{"formula": "ordered K₀.₅Na₀.₅N₃", "sg": "P4/mcc", "xc": "r2SCAN meta-GGA", "unit cell volume [Å³]": 228.6, "number of atoms in the cell": 16}
{"formula": "Mg₂₃Sr₆", "sg": "Fm3̄m", "xc": "r2SCAN meta-GGA", "unit cell volume (116 atoms) [Å³]": 3304}
{"formula": "NiWO4", "sg": "P2/c", "xc": "HSE06+D3", "remark": "D3 may have made this false", "unit cell volume [Å³]": 125.6, "number of formula units Z": 2, "volume per atom [Å³]": 10.47}
{"formula": "In₂S₂ScSi", "sg": "C2/c", "xc": "r2SCAN meta-GGA", "unit cell volume [Å³]": 528.9, "number of atoms in the cell": 24}
{"formula": "AuSbSr₂", "sg": "Fm3̄m", "xc": "TPSS", "unit cell volume (16 atoms) [Å³]": 491.9, "volume per atom [Å³]": 30.74}
{"formula": "F₇Fe₂Li₂", "sg": "Imm2", "xc": "PBE+U", "unit cell volume (44 atoms) [Å³]": 568.5, "volume per atom [Å³]": 12.92}
{"formula": "BaCaO₆TiZr", "sg": "P4mm", "xc": "AM05", "unit cell volume [Å³]": 135.7, "number of atoms in the cell": 10, "volume per atom [Å³]": 13.57}
{"formula": "BeBr₁₀Y₆", "sg": "P1̄", "xc": "r2SCAN+rVV10", "unit cell volume [Å³]": 501.7, "number of atoms in the cell": 17}
{"formula": "Hf₄S₂Se₃Te₃", "sg": "P3m1", "xc": "vdW-DF-cx", "unit cell volume (12 atoms) [Å³]": 303.2, "volume per atom [Å³]": 25.27}
{"formula": "Ti2Te3", "sg": "C2/m", "xc": "PET-MAD-S 1.6 (machine-learned potential)", "unit cell volume (20 atoms) [Å³]": 501.0}
{"formula": "Al₂CCr₅N₂", "sg": "R3̄m", "xc": "MACE-MPA-0 (machine-learned potential)", "remark": "not the ground state", "unit cell volume (hexagonal axes, Z = 3) [Å³]": 313.0, "volume per atom [Å³]": 10.43}
{"formula": "O₄SnZr", "sg": "I4₁/a", "xc": "r2SCAN+rVV10", "unit cell volume [Å³]": 272.6, "number of atoms in the cell": 24}
{"formula": "SiC (silicon carbide)", "sg": "P4̄m2", "xc": "GFN1-xTB (tight binding)", "unit cell volume (8 atoms) [Å³]": 90.51}
{"formula": "HfPd₂Pt", "sg": "P4/mmm", "xc": "DFT (PBEsol)", "unit cell volume (Z = 1) [Å³]": 62.17, "volume per atom [Å³]": 15.54}
{"formula": "Cl₄CrSr", "sg": "I4/mcm", "xc": "r2SCAN+rVV10", "unit cell volume (24 atoms) [Å³]": 607.2}
{"formula": "AlInN2", "sg": "P-4m2", "xc": "DFT (PBE)", "unit cell volume (4 atoms) [Å³]": 52.44}